Pd2In in C2/m, neutral Pd vacancy (next to 6 In and 6 Pd), 36-atom cell | r²SCAN | density of states within about 0.4 eV of the Fermi level 0.327 states/eV per atom
orthorhombic Au$_{2}$Se$_{3}$O$_{10}$ in #36, $\mathrm{O_{i}}$, chemical potentials set by the host's decomposition products | r2SCAN+rVV10 with HSE06 band edges | formation energy with Fermi level in mid gap 1.17 eV